Calculated properties

r²SCAN+rVV10 run on CaCdI4 in C2/m finished: energy above hull (E_hull) = 13 meV/atom, energy of cohesion = 2.83 eV atom⁻¹, mass per unit volume = 4.80 g/cm^3, formation energy per atom including spin-orbit coupling = -1.250 eV atom⁻¹
DFT (r2SCAN) run on Pu2NaK3O6 in C2/c, no. 15 finished: energy above hull (E_hull) = 0.0 meV/atom, energy of cohesion = 4.84 eV atom⁻¹, mass per unit volume = 6.12 g/cm^3, formation energy per atom including spin-orbit coupling = -2.597 eV atom⁻¹
r²SCAN+rVV10 run on BaCl2 in P-62m, no. 189 finished: energy above hull (E_hull) = 0.0 meV/atom, energy of cohesion = 4.64 eV atom⁻¹, mass per unit volume = 4.00 g/cm^3; vs experiment: BaCl2 (Pnma): cohesive energy = 1282 kJ/mol (298 K, enthalpy of atomisation at 298.15 K); BaCl2 (α, Pnma): density = 3.86 g/cm³
r²SCAN+rVV10 run on K8O3Br2 in C2/m, no. 12 finished: energy above hull (E_hull) = 53 meV/atom, energy of cohesion = 2.85 eV atom⁻¹, mass per unit volume = 2.14 g/cm^3